{"compound": "Pb2GeI6", "space_group": "R-3m", "method": "r²SCAN+rVV10", "remark": "without LO-TO splitting", "highest zone-center phonon [cm-1]": 164}
{"compound": "HgZn₂SSe₂", "space_group": "P3m1, No. 156", "method": "Stillinger-Weber (force field)", "remark": "without LO-TO splitting", "highest zone-center phonon [cm-1]": 430}
{"compound": "CaInMo₂O₈", "space_group": "I4̄, No. 82", "method": "r²SCAN+U", "remark": "without LO-TO splitting", "highest zone-center phonon [cm-1]": 871}
{"compound": "Ag₂In₂SeSTe₂", "space_group": "P1, No. 1", "method": "DFT-PBEsol", "remark": "without LO-TO splitting", "highest zone-center phonon [cm-1]": 284}